DFT results

r2SCANh predicts that PtGe<sub>11</sub>O<sub>24</sub> (C2) has a cell volume V (144 atoms) of 1319 Å³ and a volume per atom of 9.160 Å³.

DFT-PBEsol gives Ti<sub>3</sub>NiGe<sub>2</sub>Si<sub>2</sub> (Pmm2) a cell volume V of 115.7 Å³ and a number of atoms in the cell of 8.